{"formula": "AuLi₂NaI₄", "sg": "I-42m", "xc": "mBEEF", "unit cell volume (16 atoms) [Å³]": 560.1}
{"formula": "Sc3AlN4", "sg": "I4/mmm", "xc": "r²SCAN", "unit cell volume (16 atoms) [Å³]": 172.4}
{"formula": "Cr2Si", "sg": "Pnma", "xc": "r2SCAN+rVV10", "unit cell volume (12 atoms) [Å³]": 157.6, "volume per atom [Å³]": 13.13}
{"formula": "La3O4", "sg": "R-3m", "xc": "r²SCAN", "unit cell volume (hexagonal axes) [Å³]": 354.1, "number of atoms in the cell": 21}
{"formula": "Fe₃Mn₂Ge₃", "sg": "Cmcm", "xc": "r²SCAN", "unit cell volume (Z = 4) [Å³]": 426.6}
{"formula": "Fe₄O₅", "sg": "C2", "xc": "r2SCAN+U", "unit cell volume (Z = 2) [Å³]": 209.3}
{"formula": "VScC₂", "sg": "R-3m", "xc": "r²SCAN", "unit cell volume (hexagonal axes) [Å³]": 125.3, "number of formula units Z": 3}
{"formula": "A15 Cr3Ga", "sg": "Pm-3n", "xc": "r2SCAN+D3", "unit cell volume [Å³]": 112.2, "number of atoms in the cell": 8}
{"formula": "ordered Cs₁.₅Rb₀.₅O", "sg": "P-4m2", "xc": "SCAN+rVV10", "unit cell volume (6 atoms) [Å³]": 174.4}
{"formula": "TlTe", "sg": "Fm-3m", "xc": "r2SCAN+rVV10", "unit cell volume (8 atoms) [Å³]": 253.8, "volume per atom [Å³]": 31.73}
{"formula": "In₂MgTe₄", "sg": "I-4", "xc": "r2SCAN+rVV10", "unit cell volume [Å³]": 493.9, "number of atoms in the cell": 14}
{"formula": "Pt₄VMnZr₂", "sg": "Cmmm", "xc": "r2SCAN+rVV10", "unit cell volume [Å³]": 260.5, "number of atoms in the cell": 16, "volume per atom [Å³]": 16.28}
{"formula": "LaAgSb", "sg": "P63/mmc", "xc": "PBEsol", "unit cell volume (Z = 2) [Å³]": 153.8}
{"formula": "Ni₃CoFe₄B₄", "sg": "Amm2", "xc": "MACE-MPA-0 (machine-learned potential)", "unit cell volume (24 atoms) [Å³]": 213.4}
{"formula": "PdVTi₂", "sg": "Fm-3m", "xc": "r²SCAN", "unit cell volume [Å³]": 246.9, "number of formula units Z": 4}
{"formula": "Nb₂Y₅O₁₂", "sg": "C2/m", "xc": "r²SCAN", "unit cell volume [Å³]": 509.5, "number of atoms in the cell": 38}